r²SCAN+rVV10 predicts that NbNS (Pmmn) has a conventional cell volume of 103.7 Å³, a number of formula units Z of 2 and a volume per atom of 17.28 Å³.

GGA-PBEsol predicts that Pt4Ag3 (I4/mmm, No. 139) has a conventional cell volume (14 atoms) of 218.4 Å³.

WC predicts that gallium nitride (P63/mmc, No. 194) has a conventional cell volume (Z = 2) of 39.55 Å³.

HSE06 hybrid DFT gives Cd2HgZnSe4 (Pm, No. 6) a conventional cell volume of 220.7 Å³, a number of formula units Z of 1 and a volume per atom of 27.59 Å³.

DFT-LDA gives rhombohedral Bi (R-3m) a conventional cell volume (hexagonal axes) of 204.3 Å³, a number of atoms in the cell of 6 and a volume per atom of 34.06 Å³.

PET-MAD-S 1.6 (machine-learned potential) gives ordered LiSn0.5Ge0.5S2 (I-42m, No. 121) a conventional cell volume of 326.3 Å³, a number of atoms in the cell of 16 and a volume per atom of 20.39 Å³.

r²SCAN+rVV10 gives Ba3SrPtHg3 (R-3m, No. 166) a conventional cell volume (hexagonal axes, 24 atoms) of 760.1 Å³ and a volume per atom of 31.67 Å³.

r2SCAN meta-GGA gives LiDy2CuO2Se2 (P-4m2) a conventional cell volume (8 atoms) of 131.3 Å³.